Pt$_{2}$GeSn (Pmmn) was studied in PBEsol, where its lowest optical phonon at the zone centre (negative if imaginary) equals 33.90 cm⁻¹.
Within r2SCAN, intermetallic V$_{2}$Cu$_{2}$AlIn (P4mm) ((1+1) SL) is found to have a formation energy of -0.1 eV per atom.